DFT results

1. RbSbTe2 (R3m): PET-OMat-S (machine-learned potential) cell volume V (hexagonal axes, Z = 3) 463.1 Å³, volume per atom 38.60 Å³
2. YAlO3 (R-3c): DFT-r2SCAN unit-cell volume (hexagonal axes, Z = 6) 302.9 Å³, volume per atom 10.10 Å³
3. ordered Mg0.25Cd0.75Te (P3m1, no. 156): MACE-MPA-0 (machine-learned potential) unit cell volume 290.8 Å³, number of atoms in the cell 8, volume per atom 36.34 Å³
4. GaSb (Fm-3m): SevenNet-0 (machine-learned potential) unit cell volume (8 atoms) 194.6 Å³
5. Sb2OS2 (Cmc21, no. 36): r²SCAN+D3(BJ) (remark: doubtful: it relaxed to a cell whose proportions differ from the given one's by over 8%) unit cell volume (20 atoms) 426.2 Å³, volume per atom 21.31 Å³
6. WRuCoNi (Pmmm, no. 47): DFT-HSE06 (remark: doubtful) volume of the conventional unit cell (4 atoms) 50.73 Å³
7. ordered Sn0.5Ge0.5P (I-42d, no. 122): PET-MAD-S 1.6 (machine-learned potential) cell volume (16 atoms) 359.6 Å³
8. Ag3NbSe3Te (R3m, no. 160): DFT-PBEsol unit cell volume (hexagonal axes, 24 atoms) 689.9 Å³